DFT results

r2SCAN+rVV10 predicts that F4̄3m GaSb(110) deposited on Pnma SnSe(100) has a W_sep of 0.30 J/m², a shortest interatomic distance across the interface of 2.48 Å and an interfacial dipole shift of 0.84 eV.
r2SCAN+rVV10 gives Fm3̄m NaCl(110) deposited on P4̄m2 Si₃Ge(112) [diamond structure (110)], fit 2 a W_sep of 0.678 J/m², a shortest interatomic distance across the interface of 2.46 Å and an interfacial dipole shift of -1.90 eV.
r2SCAN+rVV10 gives Fm-3m NaF(100) on R-3c GaF3(01-12) a W_sep of 0.19 J/m², a shortest interatomic distance across the interface of 2.48 Å and an interfacial dipole shift of -0.03 eV.
r2SCAN+rVV10 gives P4₂/mnm MoO₂(101) deposited on Pm3̄n Cr₃Si(111) a W_sep of 3.80 J/m² and a shortest interatomic distance across the interface of 1.79 Å.